[PBEsol+D3] K5ClBr4 [I4/mmm]: conventional cell volume (20 atoms) = 683.8 Å³
[PBE] LaLu2BiO6 [Pmn21, orthorhombic]: conventional cell volume (20 atoms) = 298.6 Å³
[PET-OMat-S+D3(BJ) (machine-learned potential)] Sr2SeS [P4/mmm]: conventional cell volume = 114.0 Å³, number of formula units Z = 1
[PET-OMat-S (machine-learned potential)] TiTcPtAl [F-43m, cubic]: conventional cell volume (16 atoms) = 234.0 Å³
[PW91] LiCuO [I4/mmm, tetragonal]: conventional cell volume = 282.8 Å³, number of formula units Z = 8
[r2SCAN] Li2CaSnS4 [I-42m, tetragonal]: conventional cell volume = 345.4 Å³, number of formula units Z = 2
[r2SCAN+U] Co2O(PO4) [I41/amd, tetragonal]: conventional cell volume = 347.2 Å³, number of formula units Z = 4, volume per atom = 10.85 Å³
[PBEsol] Sr2Ir3Ge [R-3m, rhombohedral]: conventional cell volume (hexagonal axes) = 335.2 Å³, number of formula units Z = 3
[HSE06] Rb2CuBi [Cmcm, orthorhombic]: conventional cell volume = 620.7 Å³, number of atoms in the cell = 16, volume per atom = 38.80 Å³
[r2SCAN] Nb3Au2 [I4/mmm, tetragonal]: conventional cell volume = 176.9 Å³, number of atoms in the cell = 10
[N12] Pb4Sn4S4Te3Se [Cm, monoclinic] (remark: doubtful: the cells may differ in a second way, such as a distortion that only some of them made, so their differences needn't come from the stated change): conventional cell volume = 920.8 Å³, number of formula units Z = 2
[r2SCAN] SrHgSbH [P3m1, trigonal]: conventional cell volume (4 atoms) = 96.08 Å³
[PET-OMAD-S+D3(BJ) (machine-learned potential)] Sn3GeSi2N8 [Pm, monoclinic]: conventional cell volume = 183.5 Å³, number of atoms in the cell = 14, volume per atom = 13.11 Å³
[PBE] RuOs3 [Imm2, orthorhombic]: conventional cell volume = 113.2 Å³, number of atoms in the cell = 8
[r2SCAN] BiScO4 [Cmmm, orthorhombic]: conventional cell volume (Z = 2) = 154.6 Å³
[r2SCAN] Zr6Co2Sn [Immm]: conventional cell volume (36 atoms) = 735.5 Å³, volume per atom = 20.43 Å³